When Al<sub>5</sub>Ag<sub>3</sub>Ba in No. 63 is calculated with DFT-r2SCAN, the Drude plasma frequency is 3.92 eV, the root-mean-square Fermi velocity is 6.24 ×10⁵ m/s, the electrical resistivity times electron MFP is 21.1 ×10⁻¹⁶ Ω m², the smallest principal plasma frequency is 3.16 eV, the maximum plasma frequency is 4.93 eV and the ρλ product along the best axis is 14.0 ×10⁻¹⁶ Ω m².
When AlIr<sub>2</sub>Sr<sub>2</sub> in No. 71 is calculated with DFT-r2SCAN, the mean Bader basin volume V<sub>Bader</sub> of Sr is 18.9 Å3, the mean Bader basin volume V<sub>Bader</sub> of Ir is 32.2 Å3 and the mean Bader basin volume V<sub>Bader</sub> of Al is 11.5 Å3.
When Sn<sub>2</sub>SrO<sub>3</sub> in No. 54 is calculated with r²SCAN+rVV10, the first-neighbor distance r(Sn–O) is 2.10 Å and the first-neighbor distance r(Sr–O) is 2.46 Å.
When BiP<sub>4</sub>O<sub>12</sub> in No. 15 is calculated with DFT-r2SCAN (remark: without LO-TO splitting), the highest Γ-point phonon frequency is 1192 cm⁻¹.
When the (110) surface of Cs3AlGe2O7 in C2/c (ending in half a plane of Cs4O2 over Ge, from the bulk band edges) is calculated with DFT-HSE06, the VBM depth below vacuum is 5.3 eV.
We ran r²SCAN+U on NaYNiWO6 in P21 and found that its Ni spin moment magnitude (with SOC) is 1.70 μ_B.
We ran DFT-r2SCAN on ZnSc2HfO6 in R-3 and found that its lowest zone-center optical phonon frequency (negative if imaginary) is 125.4 cm⁻¹, its orientationally averaged electronic relative permittivity ε<sub>r</sub>,∞ is 4.159, its long-wavelength index of refraction (isotropic average) is 2.039 and its n<sub>e</sub> − n<sub>o</sub> is -0.265.
When a Cr-on-Ag substitution (CrAg) in Ag<sub>10</sub>Si<sub>3</sub>S<sub>11</sub> in No. 2 (site 2i at 0.01 0.27 0.31) is calculated with r²SCAN with HSE06 band edges, the transition level ε(2+/+) measured from the VBM is 0.28 eV, the transition level ε(2+/+) measured down from the CBM is 1.73 eV, the transition level ε(+/0) measured from the VBM is 1.25 eV and the transition level ε(+/0) measured down from the CBM is 0.76 eV.
We ran DFT-HSE06 on CsCmO<sub>3</sub> in No. 221 and found that its computed E<sub>g</sub> is 0.0 eV.
We ran r²SCAN+D3(BJ) on the (010) surface of Mg5SSe4 in Immm (5.4 Å film) and found that its computed E<sub>g</sub> is 3.1 eV.
We ran DFT-r2SCAN on BaSrHfNbO6 in F-43m and found that its ρ<sub>calc</sub> is 7.09 g/cc.
We ran DFT-r2SCAN on LaPr7Nb8O32 in C2 and found that its mean atomic volume is 14 A^3/atom.